Compound  Space group  System  Functional  Mean lattice thermal conductivity at 400 K by the Boltzmann equation in r2SCAN+U [W/(m K)]  Lattice thermal conductivity in its worst direction at 400 K by the Boltzmann equation in r2SCAN+U [W/(m K)]  Ratio of the best direction's lattice thermal conductivity to the worst's at 400 K by the Boltzmann equation in r2SCAN+U  Mean width of the phonons, as a share of their frequency, at 400 K by the Boltzmann equation in r2SCAN+U [%]  Share of the lattice thermal conductivity that is tunnelling between modes at 400 K by the Boltzmann equation in r2SCAN+U [%]
BaMoO4  P21/c  temperature: 400  Boltzmann equation in r2SCAN+U  0.72  0.56  1.47  7.49  65.68